Computed values

Q: What does r²SCAN give for Rh6RuMn (P4/mmm)?
A: The Mn 3d contribution to N(E_F) in states per eV per Mn atom is 0.37, the Ru 4d contribution to N(E_F) in states per eV per Ru atom is 1.43 and the Rh 4d contribution to N(E_F) in states per eV per Rh atom is 0.82.

Task: estimate the r²SCAN result for WLaON2 (P2_1/c).
Answer: La 5d contribution to N(E_F) in states per eV per La atom 0.053, La 4f contribution to N(E_F) in states per eV per La atom 0.036, W 5d contribution to N(E_F) in states per eV per W atom 0.41, O 2p contribution to N(E_F) in states per eV per O atom 0.025 and N 2p contribution to N(E_F) in states per eV per N atom 0.062

Q: What does r²SCAN give for Ga4Rh2NiSr (R-3m)?
A: The Sr 4d contribution to N(E_F) in states per eV per Sr atom is 0.42, the Ni 3d contribution to N(E_F) in states per eV per Ni atom is 0.48, the Rh 4d contribution to N(E_F) in states per eV per Rh atom is 0.54, the Ga 4s contribution to N(E_F) in states per eV per Ga atom is 0.038 and the Ga 4p contribution to N(E_F) in states per eV per Ga atom is 0.30.

Q: What does r2SCAN+rVV10 give for PtLa6Te5 (C2/m)?
A: The La 5d contribution to N(E_F) in states per eV per La atom is 0.67, the La 4f contribution to N(E_F) in states per eV per La atom is 0.077, the Pt 5d contribution to N(E_F) in states per eV per Pt atom is 0.066, the Te 5s contribution to N(E_F) in states per eV per Te atom is 0.005 and the Te 5p contribution to N(E_F) in states per eV per Te atom is 0.061.